Sc₃VO₆ (R3̄)
functional: r²SCAN+U
density: 4.07 g/cm³
energy above competing phases: 3 meV/atom

Y₂Mn₃RuSi₄ (C222)
functional: r2SCAN
density: 5.732 g/cm³
mean distance to the nearest neighbour: 2.531 Å
lattice constant a: 5.544 Å
lattice constant b: 10.49 Å
lattice constant c: 5.537 Å
mean distance from Mn to its 4 nearest neighbours: 2.412 Å

CuInHfSe₃ (Cmcm)
functional: r²SCAN+rVV10
density: 7.26 g/cm³
energy above competing phases: 63 meV/atom
cohesive energy: 4.52 eV/atom

amorphous gallium-germanium-tellurium (22 at.% Ga, 25 at.% Ge and 53 at.% Te)
functional: r²SCAN+rVV10
remark: a learned potential made the glass
density: 5.36 g/cm³

amorphous La59Ta31Zr5Te5 oxide
functional: r²SCAN+rVV10
remark: a learned potential made the glass
density: 6.82 g/cm³

Ag₂SeF₆ (P4₂/mnm)
functional: r2SCAN
density: 4.72 g/cm³

amorphous Ti71La18Nb11 oxide
functional: r²SCAN+rVV10
remark: a learned potential made the glass
density: 4.638 g/cm³
Young's modulus: 117 GPa
mean coordination of the cations: 6.19
mean bond length: 2.089 Å
formation energy: -3.37 eV/atom

CsCuCdSeS (C2/m)
functional: r2SCAN
density: 4.845 g/cm³
mean distance to the nearest neighbour: 2.561 Å
lattice constant a: 14.55 Å
lattice constant b: 6.662 Å
lattice constant c: 5.938 Å
β of the conventional cell: 90.06 °

Al₂SnSi₂ (Pmm2)
functional: r2SCAN
density: 3.67 g/cm³
energy above competing phases: 64 meV/atom
cohesive energy: 3.89 eV/atom
states at Fermi level: 0.23 per eV per atom

Pb2HfTiO6 (Pc)
functional: r2SCAN
density: 9.00 g/cm³
energy above competing phases: 20 meV/atom
cohesive energy: 6.02 eV/atom

Pd₅GaBr₂ (I4/mmm)
functional: r2SCAN
density: 8.13 g/cm³
energy above competing phases: 50 meV/atom
cohesive energy: 3.61 eV/atom
states at Fermi level: 0.43 per eV per atom

amorphous antimony-tellurium (18 at.% Sb and 82 at.% Te)
functional: a learned potential
density: 6.057 g/cm³
number density: 28.826 atoms/nm³
mean coordination: 3.025

LaPdZn₂Ga (Imm2)
functional: r2SCAN
density: 7.60 g/cm³

a-Ta₁₃.₄Ti₁₀.₃Si₇.₅O₆₈.₉
functional: r²SCAN+rVV10
remark: a learned potential made the glass
density: 5.350 g/cm³
Young's modulus: 85.232 GPa
mean coordination of the cations: 5.076
mean bond length: 1.866 Å
formation energy: -3.074 eV/atom

K2AuP (Cmcm)
functional: r2SCAN
density: 4.55 g/cm³
energy above competing phases: -60 meV/atom
cohesive energy: 2.73 eV/atom

ScNi (Cmcm)
functional: r2SCAN
density: 5.28 g/cm³
cohesive energy: 4.78 eV/atom
states at Fermi level: 0.724 per eV per atom